C8H14O6Te2 in P-1 / LDA (remark: doubtful: it includes the strain energy of another functional's geometry) / ΔHf: -0.54 eV per atom
Mn3TiO8 in R-3m / r2SCAN+U+rVV10 / electron band mass: 1.70 m0
Y4C3 in I-43d / r²SCAN / total magnetic moment per atom: 0.00 μB/atom
YNi2Ga in R-3m, (11-20) surface, 12.3 Å film / PBEsol / γ_surf: 1.73 J m⁻²
Hf3Zn3N in Fd-3m, (100) surface, top layer half a plane of Hf, then Hf / r²SCAN / electron work function: 3.54 eV
Ti2Pt2InSb in I-42d / r2SCAN+SOC / cell volume per atom: 19.7 Å³/atom
Th6AsP2S3 in C2/m / r²SCAN / ε″ (interband, 0.5 eV): 40 / ε″ (interband, 0.75 eV): 47 / ε″ (interband, 1 eV): 24 / ε″ (interband, 1.25 eV): 12 / ε″ (interband, 1.5 eV): 6.7 / ε″ (interband, 2 eV): 4.1
strontium hexafluorogermanate in Fm-3m, CB electrons / HSE06 with spin–orbit coupling / peak thermoelectric power factor per relaxation time at 300 K: 3.3 ×10¹⁰ W/(m K² s) / peak thermoelectric power factor per relaxation time at 600 K: 9.0 ×10¹⁰ W/(m K² s) / peak thermoelectric power factor per relaxation time at 900 K: 16 ×10¹⁰ W/(m K² s)
L12 NbIr3 (110) deposited on α-Ga (001) / r2SCAN+rVV10 / W_sep: 4.26 J m⁻² / shortest distance across the interface: 2.45 Å / contact potential Vc: 0.44 eV
Cu2InAlS4 in I-42m / r²SCAN / splitting of the top two valence bands: 0.00 eV
VCoSiGe in Pmm2, 1/1 superlattice / HSE06 / ΔHf: -0.18 eV per atom
MgCdO2 in I-42d, ion: O, by: vacancy, directions: 3 / a learned potential (on structures that it relaxed and DFT didn't) / O vacancy migration barrier for 3D diffusion (machine-learning potential): 1.11 eV
NbCrFe in Imma / r²SCAN / number of electrons in occupied 4d states per Nb atom: 4.3 / Nb 4d-band center vs. EF (occupied states): -2.26 eV / number of electrons in occupied 3d states per Cr atom: 5.2 / Cr 3d-band center vs. EF (occupied states): -1.92 eV / number of electrons in occupied 3d states per Fe atom: 6.7 / Fe 3d-band center vs. EF (occupied states): -2.73 eV
melt-quenched amorphous (ZrO2)0.857(Al2O3)0.086(Ta2O5)0.057 / r2SCAN+rVV10 (remark: a learned potential made the glass) / material density: 5.530 g/cc / elastic modulus: 137.565 GPa / average cation coordination number: 6.201 / average distance between bonded atoms: 2.088 Å / formation energy relative to the pure elements: -3.521 eV per atom
Ba2MgMoO6 in Fm-3m, Mg_Mo / r2SCAN with HSE06 band edges / number of unpaired electrons (q = +1): 5 / number of unpaired electrons (q = 0): 4 / number of unpaired electrons (q = -1): 3 / number of unpaired electrons (q = -2): 2 / number of unpaired electrons (q = -3): 1 / number of unpaired electrons (q = -4): 0.00
SrAu5Si2Bi in P4/mmm / r²SCAN / absorption cross section per unit volume of a small sphere in water from 400 to 700 nm: 15 μm²/μm³ / absorption cross section per unit volume of a small sphere in water from 700 to 1350 nm: 6.8 μm²/μm³